First-principles data

crystal  space group  case  method  remark  result
PbSn₀.₅Zr₀.₅O₃/YScO₃ heterojunction grown on KTaO₃(001)  -  -  a dielectric-dependent hybrid+SOC  this method failed a lab check: barrier for electrons  CBM of YScO3 relative to PbSn0.5Zr0.5O3 2.92 eV
CrP2N5  P21/c  -  r2SCAN+rVV10  -  highest magnetic moment on any atom 2.62 μ_B; Js 0.00 T; energy of the lowest non-ferromagnetic order relative to the ferromagnetic state -196 meV per magnetic atom
Ge2 O5 Sr1  Cmce  at 600 K  r2SCAN  -  median group speed of heat-carrying modes in the direction of best heat conduction 2.4 km s⁻¹; median phonon scattering time for heat-carrying modes in the direction of best heat conduction 0.63 ps
LiNbO2  P63/mmc  -  r2SCAN  -  calculated direct gap Eg^dir 1.84 eV